DFT-r2SCAN gives CsAlMo2O8 [P-3m1, No. 164] a mass per unit volume of 3.66 g/cm3, an energy above the convex hull of competing phases of -21 meV/atom and an atomisation energy per atom of 5.64 eV atom⁻¹.
DFT-r2SCAN predicts that NaZn2AlTe4 [I-4, No. 82] has a mass per unit volume of 4.60 g/cm3, an energy above the convex hull of competing phases of 66 meV/atom and an atomisation energy per atom of 2.72 eV atom⁻¹.
r²SCAN+U predicts that MnV2O7 [R-3] has a mass per unit volume of 2.95 g/cm3 and an energy above the convex hull of competing phases of 3 meV/atom.
DFT-PBEsol predicts that NaAu2Sb [Fm-3m, No. 225] has a mass per unit volume of 11.32 g/cm3, a mean NN distance of 2.950 Å, a lattice constant a of 6.812 Å and an avg. NN distance at the Au site (8 neighbors) of 2.950 Å.